r2SCAN+rVV10 with HSE06 band edges gives Se vacancy in WMoSe4 in Cmm2 (site 4e at 0 0.12 0.33) a zero phonon line (hole capture at charge -1) of 0.93 eV, a relaxation energy (hole capture at charge -1) of 0.09 eV, a mean phonon energy (hole capture at charge -1) of 21 meV, a lower bound on the Huang Rhys factor (hole capture at charge -1) of 4.4, a classical barrier to nonradiative capture (hole capture at charge -1) of 1.94 eV and an emission peak if radiative (hole capture at charge -1) of 0.84 eV.

r2SCAN+rVV10 with HSE06 band edges gives the $\mathrm{Si_{As}}$ defect in Ba$_{2}$GeAs$_{2}$ in P2$_{1}$/c, no. 14 (at (0.24, 0.1, 0.67), Wyckoff 4e, for the growth condition that minimizes the defect's E$_{f}$) a formation energy with Fermi level at valence band top (charge -1) of 1.85 eV.

r²SCAN gives cadmium diarsenide in I4$_{1}$22, no. 98 (uniaxial strain ε = -0.8% along [110]) a lowest optical phonon at the zone centre (negative if imaginary) of 51.15 cm⁻¹, a mean lattice thermal conductivity at 300 K of 3.554 W/(m K), a lattice thermal conductivity across the c axis at 300 K of 2.724 W/(m K), a lattice thermal conductivity along the c axis at 300 K of 5.215 W/(m K) and a mean lattice thermal conductivity at 300 K with a single isotope of each element of 3.579 W/(m K).

r2SCAN+SOC predicts that p-type carriers in copper barium tin selenide in Ama2, no. 40 (remark: The undoped crystal's own electrons and holes change the coefficient by 10 μV/K or more up to 10¹⁹ per cm³ at 900 K, and the second set's often at heavier doping and lower temperature too. Those values, of which some even have their sign reversed, hang on the gap, and on giving electrons and holes the same relaxation time. r2SCAN usually makes a gap too narrow) has a highest power factor over relaxation time (300 K) of 13 ×10¹⁰ W/(m K² s), a highest power factor over relaxation time (600 K) of 28 ×10¹⁰ W/(m K² s) and a highest power factor over relaxation time (900 K) of 34 ×10¹⁰ W/(m K² s).

SevenNet-0 (machine-learned potential) gives PbCd$_{5}$Te$_{6}$ in R3, no. 146 a lowest optical phonon at the zone centre (negative if imaginary) of 25.31 cm⁻¹.

r2SCAN+rVV10 gives the neutral $\mathrm{Y_{i}}$ defect in Chevrel-phase YMo$_{6}$Se$_{8}$ (relative to the pure elements, supercell of 30 atoms) a formation energy of -0.77 eV.

r2SCAN+rVV10 gives C$_{10}$H$_{6}$N$_{2}$O$_{4}$S$_{2}$ in P2$_{1}$/c, no. 14 an electron mass (along b) of 2.2 m_e and an electron mass (along c) of 11 m_e.

r2SCAN+rVV10 predicts that RaCaMgAs$_{2}$ in Cmc2$_{1}$, no. 36 has a volume of 28.9 Å³ per atom.

MACE-MPA-0 (machine-learned potential) predicts that Sn$_{2}$Mn$_{2}$S$_{3}$Te in Pm, no. 6 (remark: without LO-TO splitting) has a highest zone-center phonon frequency of 296 cm⁻¹.

r²SCAN gives TmNiSn in Pnma a mean Bader basin volume (Tm) of 15.9 Å³, a mean Bader basin volume (Ni) of 17.9 Å³ and a mean Bader basin volume (Sn) of 24.5 Å³.

r²SCAN gives Ba$_{4}$ZnSi$_{3}$ in Pmm2, no. 25 an absorption of a small sphere in water (400 to 700 nm) of 16 μm²/μm³ and an absorption of a small sphere in water (700 to 1350 nm) of 6.3 μm²/μm³.

HSE06 on a learned potential's paths predicts that migration of the Br vacancy in Nd$_{3}$Si$_{2}$S$_{8}$Br in C2/c, no. 15 (ion charge: -1, path: the easiest) has a migration barrier of 1.56 eV.